Computed values

r2SCAN predicts that Eu$_2$LiO$_4$Sm in Pnma, no. 62 has a cell volume of 455.4 Å³, a number of atoms in the cell of 32 and a volume per atom of 14.23 Å³.